AuTi2HfN [#123] by r2SCAN → ε2 at 0.5 eV excluding the intraband (Drude) term 24, ε2 at 0.75 eV excluding the intraband (Drude) term 20, ε2 at 1 eV excluding the intraband (Drude) term 35, ε2 at 1.25 eV excluding the intraband (Drude) term 25, ε2 at 1.5 eV excluding the intraband (Drude) term 24, ε2 at 2 eV excluding the intraband (Drude) term 21
In2IrLa3 [#65] by r2SCAN → ε2 at 0.5 eV excluding the intraband (Drude) term 55, ε2 at 0.75 eV excluding the intraband (Drude) term 36, ε2 at 1 eV excluding the intraband (Drude) term 31, ε2 at 1.25 eV excluding the intraband (Drude) term 25, ε2 at 1.5 eV excluding the intraband (Drude) term 24, ε2 at 2 eV excluding the intraband (Drude) term 22
BaMgSn3 [I-4m2] by r2SCAN → ε2 at 0.5 eV excluding the intraband (Drude) term 8.6, ε2 at 0.75 eV excluding the intraband (Drude) term 33, ε2 at 1 eV excluding the intraband (Drude) term 37, ε2 at 1.25 eV excluding the intraband (Drude) term 34, ε2 at 1.5 eV excluding the intraband (Drude) term 29, ε2 at 2 eV excluding the intraband (Drude) term 27
ScNiRuZn [F-43m] by r2SCAN → ε2 at 0.5 eV excluding the intraband (Drude) term 70, ε2 at 0.75 eV excluding the intraband (Drude) term 30, ε2 at 1 eV excluding the intraband (Drude) term 29, ε2 at 1.25 eV excluding the intraband (Drude) term 31, ε2 at 1.5 eV excluding the intraband (Drude) term 21, ε2 at 2 eV excluding the intraband (Drude) term 19
Rh7Zr3Si4 [#12] by r2SCAN → ε2 at 0.5 eV excluding the intraband (Drude) term 69, ε2 at 0.75 eV excluding the intraband (Drude) term 39, ε2 at 1 eV excluding the intraband (Drude) term 34, ε2 at 1.25 eV excluding the intraband (Drude) term 30, ε2 at 1.5 eV excluding the intraband (Drude) term 30, ε2 at 2 eV excluding the intraband (Drude) term 24
Zn2Ir3Hf2 [#12] by r2SCAN → ε2 at 0.5 eV excluding the intraband (Drude) term 23, ε2 at 0.75 eV excluding the intraband (Drude) term 26, ε2 at 1 eV excluding the intraband (Drude) term 27, ε2 at 1.25 eV excluding the intraband (Drude) term 20, ε2 at 1.5 eV excluding the intraband (Drude) term 20, ε2 at 2 eV excluding the intraband (Drude) term 21
Sn2Pd4LaSr [#187] by r2SCAN → ε2 at 0.5 eV excluding the intraband (Drude) term 32, ε2 at 0.75 eV excluding the intraband (Drude) term 24, ε2 at 1 eV excluding the intraband (Drude) term 10, ε2 at 1.25 eV excluding the intraband (Drude) term 6.4, ε2 at 1.5 eV excluding the intraband (Drude) term 7.0, ε2 at 2 eV excluding the intraband (Drude) term 6.1
TiFe2P2 [P-3m1] by r2SCAN → ε2 at 0.5 eV excluding the intraband (Drude) term 58, ε2 at 0.75 eV excluding the intraband (Drude) term 48, ε2 at 1 eV excluding the intraband (Drude) term 33, ε2 at 1.25 eV excluding the intraband (Drude) term 28, ε2 at 1.5 eV excluding the intraband (Drude) term 22, ε2 at 2 eV excluding the intraband (Drude) term 18